Q: What does DFT-r2SCAN give for YInTe2 (#166)?
A: The volume of the unit cell (hexagonal axes, Z = 3) is 409.3 Å³ and the volume per atom is 34.11 Å³.

Task: estimate the r²SCAN+rVV10 result for Sr2SeAt2 (#164).
Answer: volume of the unit cell (Z = 1) 200.6 Å³